Compound & Space group & Functional & Result \\
\hline
titanite-type CaGe2O5 & No. 15 & r2SCAN meta-GGA & unit cell volume (Z = 4) 364.8 Å³ \\
BeCuGaSe3 & Cc & r2SCAN meta-GGA & cell volume V (Z = 4) 484.9 Å³ \\
C2 N4 Rb1 Sc1 & No. 166 & r2SCAN meta-GGA & conventional cell volume (hexagonal axes, 24 atoms) 349.4 Å³ \\
Ge1 Si1 & No. 8 & r2SCAN meta-GGA & conventional cell volume 256.2 Å³; number of atoms in the cell 12; volume per atom 21.35 Å³ \\
O6 Sn1 Sr1 Zr2 & No. 123 & SevenNet-l3i5 (machine-learned potential) & conventional cell volume (Z = 1) 147.9 Å³ \\
Be12 Pt1 & No. 139 & DFT (PBE) & unit cell volume 219.6 Å³; number of formula units Z 2; volume per atom 8.445 Å³ \\
Al1 Bi1 Cd1 Te1 & No. 160 & r²SCANh & volume of the conventional unit cell (hexagonal axes, Z = 3) 399.4 Å³; volume per atom 33.28 Å³ \\
Ag1 Sc2 Zn1 & No. 123 & r2SCAN meta-GGA & volume of the unit cell 76.68 Å³; number of formula units Z 1 \\
Cr1 N6 Nb11 & No. 8 & r2SCAN meta-GGA & volume of the conventional unit cell 477.0 Å³; number of atoms in the cell 36 \\
B4 Ir5 La2 & No. 69 & r2SCAN meta-GGA & volume of the unit cell (44 atoms) 637.1 Å³; volume per atom 14.48 Å³ \\
C1 Ru1 W2 & No. 187 & r2SCAN meta-GGA & conventional cell volume 610.1 Å³; number of formula units Z 12 \\
Ti4HfCN4 & R3m & DFT-LDA & unit-cell volume (hexagonal axes, 30 atoms) 289.9 Å³; volume per atom 9.663 Å³ \\
N1 O2 Y1 Zr1 & No. 164 & r2SCAN meta-GGA & unit cell volume (10 atoms) 127.8 Å³ \\
TiSiC2 & P-4m2 & DFT (PBEsol) & cell volume 46.68 Å³; number of atoms in the cell 4 \\
Ca2 Ge1 O6 Sn1 & No. 146 & r2SCAN meta-GGA & volume of the conventional unit cell (hexagonal axes) 373.2 Å³; number of atoms in the cell 30 \\
Ag1 Al3 Ti2 & No. 156 & AM05 & volume of the conventional unit cell 98.34 Å³; number of formula units Z 1 \\
Mo3 V4 & No. 166 & DFT (PBEsol) & cell volume (hexagonal axes, Z = 3) 291.2 Å³ \\
Al4 Co1 Ru3 & No. 229 & DFT (PBE) & cell volume V 210.3 Å³; number of atoms in the cell 16; volume per atom 13.15 Å³ \\
Mg1 Se2 Te3 Zn4 & No. 160 & PET-MAD-S 1.6+D3(BJ) (machine-learned potential) & volume of the unit cell (hexagonal axes) 794.2 Å³; number of formula units Z 3 \\
As3 Ti4 & No. 220 & r2SCAN meta-GGA & conventional cell volume 450.0 Å³; number of formula units Z 4; volume per atom 16.07 Å³ \\
Si5 W9 & No. 140 & r2SCAN meta-GGA & conventional cell volume 809.2 Å³; number of atoms in the cell 56 \\
MgCdZnO3 & P-3m1 & r²SCAN+D4 & cell volume V (12 atoms) 126.8 Å³ \\
Cu1 Ga2 Hf2 & No. 127 & r2SCAN meta-GGA & cell volume (Z = 2) 169.6 Å³ \\
Cr6 Hf5 Ti3 & No. 6 & r2SCAN meta-GGA & unit cell volume (14 atoms) 226.7 Å³ \\
Pt2 Tl1 & No. 194 & r2SCAN meta-GGA & unit cell volume (Z = 2) 106.3 Å³; volume per atom 17.72 Å³ \\
Ba2 O6 Ti1 Zr1 & No. 225 & DFT (PBEsol) & cell volume (40 atoms) 540.5 Å³ \\
In5 Zr1 & No. 8 & r2SCAN meta-GGA & volume of the unit cell (12 atoms) 290.0 Å³ \\
Ag2 Mg1 Ti4 Zn1 & No. 166 & r²SCAN+D3(BJ) & unit cell volume (hexagonal axes, 24 atoms) 405.5 Å³ \\
C3 Hf2 Ti1 & No. 164 & r2SCAN meta-GGA & unit cell volume 70.71 Å³; number of atoms in the cell 6; volume per atom 11.78 Å³ \\
Hf3 In1 & No. 223 & r2SCAN meta-GGA & unit cell volume (Z = 2) 172.6 Å³; volume per atom 21.57 Å³ \\
Br1 I3 Pb2 & No. 164 & HSE06 hybrid DFT & unit-cell volume 220.5 Å³; number of atoms in the cell 6 \\
Cu4 Pt1 Ti1 & No. 216 & HSE12 & unit cell volume (Z = 4) 306.9 Å³ \\